With r²SCAN, we obtain for FeRhCu2 (I-4m2) a bulk modulus B of 188 GPa. With r²SCAN, we obtain for Rb2Mg(SeO4)2·6H2O (P21/c) a bulk modulus B of 25 GPa. Calculations on scandium iridium boride (ScIr3B) (Pm-3m, No. 221) with r²SCAN yield a bulk modulus B of 257 GPa. With r²SCAN, we obtain for the Zr-Pd-In compound Zr2Pd9In (P4/mmm, No. 123) a bulk modulus B of 175 GPa. Calculations on gold rhodium fluoride (AuRhF6) (R-3, No. 148) with r²SCAN yield a bulk modulus B of 45 GPa. With r²SCAN, we obtain for titanium tantalum iron antimonide (TiTa3Fe4Sb4) (P-43m, No. 215) a bulk modulus B of 171 GPa. Calculations on Ta3SiC2 (P63/mmc, No. 194) with r²SCAN yield a bulk modulus B of 265 GPa. Calculations on ordered Ba0.5Ca0.5Ag2 (P6/mmm, No. 191) with r²SCAN yield a bulk modulus B of 43 GPa. Calculations on lithium fluoride (LiF) (Fm-3m, No. 225) with BEEF-vdW yield a bulk modulus B of 64 GPa. As measured, it has a bulk modulus of 65 GPa. Calculations on LaSiO2N (C2/c, No. 15) with r²SCAN yield a bulk modulus B of 127 GPa. Calculations on barium carbide (Ba2C3) (C2/m, No. 12) with r²SCAN yield a bulk modulus B of 49 GPa. With r²SCAN, we obtain for the Sr-Ir-Al compound SrIrAl11 (C2/m, No. 12) a bulk modulus B of 89 GPa.